Computed values

Cs₂Sn₂Te₂Se (C2/m, No. 12) was studied in r2SCAN+rVV10, where its DOS effective mass md* of the conduction band equals 2.9 m_e, its effective density of states for electrons at room temperature equals 1.2e+20 cm⁻³, its energy offset of the second conduction band from the first equals 1.15 eV, its effective mass (holes) equals 0.40 m_e, its hole DOS mass mdh equals 0.74 m_e and its Nv at room temperature equals 1.6e+19 cm⁻³.
Within HSE06+BSE, tetragonal LaVO₄ (I4₁/amd, No. 141) (remark: doubtful) is found to have a lowest direct exciton binding energy of 1.069 eV, an energy of the first bright exciton of 3.956 eV and a BSE refractive index at 589 nm of 2.113.
Within r2SCAN+rVV10, ZnMnTeSe (R3m, No. 160) is found to have a shear modulus of 19.3 GPa, an E of 51.6 GPa, a Poisson's ratio of 0.34, a mass per unit volume of 5.13 g/cm³, a modulus of hydrostatic compression of 52.8 GPa and a universal anisotropy index (5G_V/GR + KV/KR − 6) of 0.81.
Within r2SCAN, Mg4RuIrSn2 (P-6m2) is found to have an unscreened free-electron (Drude) plasma energy of 4.60 eV, a smallest principal value of unscreened ħω_p of 2.97 eV, a ħω of the lowest plasmon of 14.19 eV, a Q_LSP (−ε′/ε″) at 633 nm of 0.13, a solar absorptivity of the opaque material of 47 % and a T_lum (film thickness 10 nm) of 39 %.
CsAgGeF₆ (P312, No. 149) was studied in r2SCAN, where its number of 5p electrons per cesium atom in filled states equals 6.0, its Cs 5p-band center vs. VBM (occupied states) equals -6.14 eV, its number of 4d electrons per silver atom in filled states equals 10, its Ag 4d-band center vs. VBM (occupied states) equals -0.51 eV, its number of 4s electrons per germanium atom in filled states equals 0.5 and its Ge 4s-band center vs. VBM (occupied states) equals -8.56 eV.
Within r2SCAN, Li₆BrCl₅ (C2/m, No. 12) is found to have a ΔE(VB1–VB2) of 0.01 eV.
TiAl(101) in contact with ScN(001) was studied in r2SCAN+rVV10 with HSE06 band edges, where its Schottky barrier to the conduction band equals -0.50 eV.
N-type conduction in ordered Sn₀.₂₅Ge₀.₇₅Te (Pmn2₁, No. 31) was studied in r2SCAN + spin-orbit coupling (remark: The undoped crystal's own electrons and holes change the coefficient by 10 μV/K or more up to 10¹⁸ per cm³ at 600 K and up to 10¹⁹ at 900 K, and the second set's often at heavier doping and lower temperature too. Those values, of which some even have their sign reversed, hang on the gap, and on giving electrons and holes the same relaxation time. r2SCAN usually makes a gap too narrow. HSE06 gives these bands a gap of 0.64 eV), where its highest power factor normalised by the relaxation time at room temperature equals 26 ×10¹⁰ W/(m K² s), its highest power factor normalised by the relaxation time at 600 K equals 86 ×10¹⁰ W/(m K² s) and its highest power factor normalised by the relaxation time at 900 K equals 150 ×10¹⁰ W/(m K² s).
Within r2SCAN+U, Zn2CrV3O8 (R-3) is found to have a Cr local moment of -2.41 μ_B and a V local moment of 1.52 μ_B.
Tl2SeBr6 (P21/c) was studied in r2SCAN+rVV10, where its ΔEf equals -0.6 eV per atom.
Within r2SCAN, BaLa2MgCo (P4/mmm) is found to have an average Bader charge of Ba of 0.63 e, an average Bader charge of La of 0.58 e, an average Bader charge of Mg of 0.75 e and an average Bader charge of Co of -2.53 e.
Within r2SCAN+rVV10 with HSE06 band edges, a Ho-on-Ca substitution (Ho_Ca) in CaZn₂Sb₂ (P3̄m1, No. 164) (optimal growth conditions for forming the defect) (remark: further charges may be stable) is found to have a formation energy E_f of the defect with charge +1 for a Fermi level at the top of the valence band of 0.39 eV and a formation energy E_f of the defect with charge 0 for a Fermi level at the top of the valence band of 0.89 eV.
F4̄3m GaSb(100)/Cmce Ba₂PdF₆(100) was studied in r2SCAN+rVV10 with HSE06 band edges, where its Ev(film) - Ev(substrate) equals 3.20 eV and its Ec(film) - Ec(substrate) equals -0.21 eV.
MnFeGa2Rh4O12 (P-6m2) was studied in r2SCAN+U, by a search for non-collinear orders, where its net magnetic moment (non-collinear calculation) equals 0.00 μB per formula unit.
Nb₆FePd (Pm3̄, No. 200) was studied in HSE06, where its ΔEf equals 0.1 eV per atom.
CaNi₆Ge₄ (P6̄m2, No. 187) was studied in r2SCAN, where its width of the hyperbolic region equals 0.00 eV and its average interband ε₂ between 800 and 2500 nm equals 39.